crystal  symmetry  method  remark  result
Cu₂CdGeTe₄  I4̄2m, No. 121  SevenNet-l3i5 (machine-learned potential)  -  average volume per atom 29.5 A^3/atom
SrCaPb₂S₄  P2₁/m, No. 11  r2SCAN, averaged at 300 K  -  average hole effective mass 0.24 m_0
LiBaBi  P4/nmm  DFT (r2SCAN)  -  formation enthalpy -1.03 eV per atom
Lu₂NiBeB₈  Amm2, No. 38  DFT (r2SCAN)  -  magnetic moment per atom 0.07 μB per atom
UTc₃C(100) surface  Pm3̄m, No. 221  DFT-PBEsol  -  surface energy σ 2.66 J/m^2
CuC₆N₄H₈  Fdd2, No. 43  DFT (r2SCAN)  -  formation enthalpy -0.01 eV per atom
MgBe₄CN₂  R3̄m, No. 166  hybrid DFT (HSE06)  -  calculated E_gap 3.27 eV
AgGeBr₃  R3c, No. 161  r2SCAN+rVV10  without LO-TO splitting  highest phonon wavenumber at q = 0 (without LO–TO splitting) 200 cm⁻¹
Na₄AgBr₅  I4/mmm, No. 139  r2SCAN+rVV10  -  magnetic moment per atom 0.00 μB per atom
Ti₂Nb₃  I4/mmm, No. 139  DFT (r2SCAN)  -  solar absorptivity of a planar surface 31 %; negative of the ratio of the real to the imaginary part of the permittivity at 633 nm 0.44; R at 633 nm 56 %; light transmittance τv for a 10-nm-thick layer 29 %
Li₂CuF₄  Cmce, No. 64  DFT (r2SCAN)  -  maximum local magnetic moment 0.73 μB; magnetisation μ0M 0.00 T; magnetic energy difference ΔE = E_other − EFM (lowest-energy other order) -66.5 meV per magnetic atom
SnZrSe₄  I4̄, No. 82  MS2  -  average volume per atom 32.7 A^3/atom